LaCo2B6 (space group Immm, orthorhombic) was studied in r2SCAN meta-GGA, where its bulk modulus equals 229 GPa. YAgZnF6 (space group P-31c, trigonal) was studied in r2SCAN meta-GGA, where its bulk modulus equals 48 GPa. ZrCoPt2 (space group P4/mmm, tetragonal) was studied in r2SCAN meta-GGA, where its bulk modulus equals 208 GPa. Within r2SCAN meta-GGA, β-NaLiSO4 is found to have a bulk modulus of 44 GPa. Within PET-OMAD-S (machine-learned potential), Al3In3P2Bi3Sb (space group Pmm2, orthorhombic) is found to have a bulk modulus of 48 GPa. Within SevenNet-l3i5 (machine-learned potential), ZnSnCl6 (space group R-3, rhombohedral) is found to have a bulk modulus of 29 GPa. Within HSE06 hybrid DFT, α-Fe2O3 is found to have a bulk modulus of 220 GPa. Measurements on Fe2O3 (R-3c) find a bulk modulus of 225 GPa (corundum type, Birch-Murnaghan fit, K' fixed at 4). Sc4Ag3Al (space group P4/mmm, tetragonal) was studied in r2SCAN meta-GGA, where its bulk modulus equals 87 GPa. Within r2SCAN meta-GGA, MgAgAu2Zn (space group P21/m, monoclinic) is found to have a bulk modulus of 103 GPa. Within r2SCAN meta-GGA, Mg2ZrTiN4 (space group P2/m) is found to have a bulk modulus of 202 GPa. Within r2SCAN+rVV10, MgC2 (space group P42/mnm, tetragonal) is found to have a bulk modulus of 85 GPa. AuInSn (space group P63mc, hexagonal) was studied in DFT (PBEsol), where its bulk modulus equals 66 GPa.